{"formula": "LaRhIn", "sg": "P-62m", "xc": "DFT (r2SCAN)", "electron-phonon resistivity at 300 K [μΩ-cm]": 95.0}
{"formula": "BaNb4O6", "sg": "P4/mmm", "case": "neutral O vacancy, site 1c at 0.5 0.5 0, O-rich", "xc": "DFT (r2SCAN)", "ΔEf [eV]": 5.66}
{"formula": "LaCuNiP2", "sg": "I-4m2", "xc": "DFT (PBEsol)", "cell volume per atom [Å³ per atom]": 15.8}
{"formula": "YIn on AlGaN2(0001)", "xc": "r2SCAN with HSE06 band edges", "remark": "this method failed its lab check", "electron injection barrier [eV]": 1.26, "hole injection barrier [eV]": 2.93}
{"formula": "MgZn7O8", "sg": "Cm", "case": "electrons", "xc": "r2SCAN with spin–orbit coupling", "thermoelectric power (TEP) at 900 K with doping of 1e+18 per cubic centimetre [uV/K]": -451, "thermoelectric power (TEP) at 900 K with doping of 1e+19 per cubic centimetre [uV/K]": -258, "thermoelectric power (TEP) at 900 K with doping of 1e+20 per cubic centimetre [uV/K]": -100}
{"formula": "orthorhombic IrNi3Y4", "sg": "Pmm2, orthorhombic", "xc": "DFT (r2SCAN)", "width of the hyperbolic region [eV]": 0.00, "absorptive part ε2 of the interband dielectric function averaged from 800 to 2500 nm": 28}
{"formula": "orthorhombic MnCa7N6", "sg": "Pbcn, orthorhombic", "xc": "DFT (r2SCAN)", "total magnetic moment per atom [μB/atom]": 0.00}
{"formula": "V5Pd", "sg": "P4/mmm", "xc": "DFT (PBEsol)", "D(E) averaged from about 0.2 eV below to about 0.2 eV above EF [states/eV per atom]": 1.077, "G_Hill [GPa]": 41.42, "Hill Young's modulus EH [GPa]": 116.3, "stiffness matrix element C11 [GPa]": 292.1, "stiffness matrix element C12 [GPa]": 167.9, "stiffness matrix element C13 [GPa]": 152.1}
{"formula": "monoclinic TiEuPrO4", "sg": "P2_1/c, monoclinic", "xc": "r2SCAN+U", "remark": "4f moments left out", "total magnetic moment per atom [μB/atom]": 0.00}
{"formula": "double perovskite TiZnLa2O6", "case": "substitutional Mg on the La site", "xc": "hybrid DFT (HSE06)", "charge-state transition level (+1/-1) referenced to the VBM [eV]": 0.66, "charge-state transition level (+1/-1) under the CBM [eV]": 4.03}
{"formula": "rhombohedral Y8SiTe3Se3", "sg": "R-3m, rhombohedral", "xc": "r2SCAN+rVV10", "average volume of yttrium atoms by Bader partitioning [Å3]": 19.7, "average volume of silicon atoms by Bader partitioning [Å3]": 33.9, "average volume of tellurium atoms by Bader partitioning [Å3]": 41.1, "average volume of selenium atoms by Bader partitioning [Å3]": 32.9}
{"formula": "rhombohedral Al9Mg2Ca", "sg": "R-3m, rhombohedral", "xc": "DFT (r2SCAN)", "Vzz(Ca) [×10²¹ V/m²]": 1.30, "(Vxx − Vyy)/Vzz at the Ca site": 0.00, "absolute value of the nuclear quadrupole coupling constant of calcium [MHz]": 1.28, "highest ν_NQR(Ca) [MHz]": 0.274, "Vzz(Mg) [×10²¹ V/m²]": 0.09, "(Vxx − Vyy)/Vzz at the Mg site": 0.00}